{"compound": "TiZr12Mg3", "space_group": "P4/mmm", "method": "r²SCAN", "distance to the convex hull [meV atom⁻¹]": 60, "E_coh per atom [eV atom⁻¹]": 4.83, "density of states at the Fermi energy [per eV per atom]": 1.09, "bare Sommerfeld coefficient [mJ/(mol K²)]": 41.3, "crystallographic density D_x [g/cm^3]": 5.64}
{"compound": "Fe4AgLa3O12", "space_group": "Pm", "method": "r²SCAN+U", "distance to the convex hull [meV atom⁻¹]": 58, "density of states at the Fermi energy [per eV per atom]": 0.35, "bare Sommerfeld coefficient [mJ/(mol K²)]": 16.6, "crystallographic density D_x [g/cm^3]": 6.67}